{"compound": "NaBe2GaCl6", "space_group": "C2/c", "method": "r²SCAN", "electron density of states mass [m_e]": 4.4, "effective density of conduction states at 300 K [per cm³]": 2.3e+20, "distance to the next conduction band [eV]": 0.24, "hole mass [m_e]": 7.9, "hole density of states mass [m_e]": 12, "effective density of valence states at 300 K [per cm³]": 1e+21}
{"compound": "monoclinic Au2CsF7", "space_group": "C2/c, monoclinic", "method": "r²SCAN", "electron density of states mass [m_e]": 11, "effective density of conduction states at 300 K [per cm³]": 9.5e+20, "distance to the next conduction band [eV]": 0.00, "hole mass [m_e]": 6.5, "hole density of states mass [m_e]": 6.1, "effective density of valence states at 300 K [per cm³]": 3.8e+20}